Formula & Symmetry & Functional & Remark & Magnetization M [μ_B/atom] \\
\hline
V₆CoPd & Pm-3 & r²SCAN & - & 0.09 \\
ScZr₄N₅ & Immm & r²SCAN & - & 0.00 \\
LaCeMo₂O₈ & I-4 & r²SCAN+U & - & 0.25 \\
NaCoTaO₄ & Pc & r²SCAN+U & the magnetic order is undecided & 0.09 \\
ordered Mg₁.₅Zn₀.₅Ni & Fd-3m & r²SCAN & - & 0.00 \\
Cs₂PuO₂Br₄ & C2/m & HSE & - & 0.22 \\
Ba₂PbCeO₆ & P2₁/c & r²SCAN+rVV10 & - & 0.00 \\
RhPt₂Cu & I4/mmm & r²SCAN & - & 0.10 \\
Ba3Si6O12N2 & P-3 & r²SCAN+rVV10 & - & 0.00 \\
FeSnSbO₆ & P4₂nm & r²SCAN+U & - & 0.00 \\
Mg₃Ru₂In₅ & Cmme & r²SCAN & - & 0.00 \\
Bi₂AlO₅ & Pmc2₁ & r²SCAN+rVV10 & - & 0.00 \\